1. SrCuScSe3 (Cmcm), at 300 K: r2SCAN lattice thermal conductivity 2.1 W/(m K), isotopically pure lattice thermal conductivity 2.1 W/(m K), lattice thermal conductivity in 100 nm grains 1.6 W/(m K), lattice thermal diffusivity 1.2 mm²/s, isochoric heat capacity 1.75 MJ/(m³ K), heat capacity weighted anharmonic linewidth percent of frequency 2.8
2. C12H6O4S2 (P21/c): r2SCAN+rVV10 energy above hull 411 meV/atom, cohesive energy 5.25 eV/atom, density 1.82 g/cm³
3. orthorhombic SiH3Br (Cmc2_1), at 4 GPa: rVV10 (remark: without LO-TO splitting) top optical phonon 2297 cm-1
4. monoclinic SbSe2 (C2/m), O-for-Se substitution, site 4i at 0.35 0 0.4, in the growth that favours it most: r2SCAN+rVV10 with HSE06 band edges formation energy with Fermi level at valence band top (charge 0) 0.73 eV, formation energy with Fermi level at valence band top (charge -2) 3.45 eV
5. monoclinic indium aluminum nitride (In2AlN3) (Cm): r2SCAN density 6.02 g/cm³, energy above competing phases 86 meV/atom, cohesive energy 4.32 eV/atom
6. orthorhombic bismuth copper telluride (BiCuTe2) (Pnma): HSE06 calculated least direct gap 1.09 eV, calculated band gap with spin-orbit coupling 0.41 eV
7. tetragonal mercury beryllium telluride (HgBe4Te5) (I-4m2): HSE06 calculated least direct gap 2.24 eV
8. trigonal uranium bismuth oxide (UBi2O6) (P-3m1), (10-10) surface, 10.0 Å film: HSE06 calculated smallest direct gap 3.111 eV
9. WN (10-12) [P-6m2]/Gd3GaO6 (110) [Cmc2_1] interface: r2SCAN+rVV10 with HSE06 band edges (remark: this method failed a lab check: a barrier's change between two metals on one substrate; 4f levels left out) electron barrier 2.01 eV, hole barrier 3.31 eV
10. TiN (100) [Fm-3m]/NaF (100) [Fm-3m] interface: r2SCAN+rVV10 (remark: this method failed a lab check: work of separation) work of separation 0.363 J/m²
11. monoclinic MnTeSe4 (C2/m), at 300 K: r2SCAN+rVV10 (remark: metallic, and in good metals electrons carry most of the heat; the lattice part leaves out scattering by electrons, so may be too high) lattice thermal conductivity 5.2 W/(m K), isotopically pure lattice thermal conductivity 5.3 W/(m K), lattice thermal conductivity in 100 nm grains 3.7 W/(m K), lattice thermal diffusivity 3.2 mm²/s, isochoric heat capacity 1.64 MJ/(m³ K), heat capacity weighted anharmonic linewidth percent of frequency 1.6
12. orthorhombic Cs3TaO2S2 (Imm2): DSH calculated smallest direct gap 5.650 eV
13. orthorhombic magnesium boride (MgB7) (Imma): r2SCAN+SOC undoped carriers of each sign (900 K) 8.4e+15 per cm³
14. tetragonal intermetallic Hf4CoZn3 (P4/mmm): r2SCAN states at Fermi level with spin-orbit coupling 0.66 per eV per atom, cohesive energy with spin-orbit coupling 4.41 eV/atom
15. cubic intermetallic BaPt4Cd (F-43m): PET-OMat-S (machine-learned potential) energy of formation -0.5 eV/atom
16. triclinic cadmium cobalt oxide (Cd2Co3O8) (P-1): HSE06 sizes of the largest moments within atomic spheres (Co) 0.97 μB, sizes of the largest moments within atomic spheres (O) 0.14 μB
17. tetragonal hafnium titanium platinum antimonide (HfTi2Pt4Sb4) (I-42m): r2SCAN largest longitudinal e 0.21 C/m², largest longitudinal d 1.7 pC/N, largest shear d 3.4 pC/N, size of hydrostatic d 0.0 pC/N, largest longitudinal g 9.5 mV m/N, largest thickness coupling k2 0.1 %
18. monoclinic intermetallic Ba5Hg (C2/m): r2SCAN states at Fermi level with spin-orbit coupling 0.96 per eV per atom
19. hexagonal lanthanum platinum palladium phosphide (La2PtPdP2) (P-6m2), +2% biaxial strain in the (0001) plane: HSE06 volume 21 Å³/atom
20. orthorhombic strontium aluminum antimonide (Sr3AlSb3) (Cmce): r2SCAN+rVV10 field gradient Vzz (Al) -0.72 ×10²¹ V/m², field gradient's asymmetry (Al) 0.41, quadrupole coupling size (Al) 2.54 MHz, highest NQR line (Al) 0.739 MHz
21. tetragonal scandium rhodium silicide (Sc3Rh5Si2) (P4/mbm): r2SCAN permittivity at 633 nm (ε1) 2.9, permittivity at 633 nm (ε2) 13
22. MgAgAs-type ScAuSn: r2SCAN static permittivity 20
23. rhombohedral barium nickel oxide (Ba6Ni5O15) (R32): r2SCAN+U energy above hull 0.0 meV/atom, density 6.21 g/cm³
24. CsLiI2 (P4/nmm), +3% uniaxial strain along [001]: r2SCAN lowest optical phonon at the zone centre (negative if imaginary) 21.68 cm⁻¹, mean electronic relative permittivity 2.976, long-wavelength refractive index (mean over directions) 1.725, birefringence (extraordinary less ordinary index) -0.044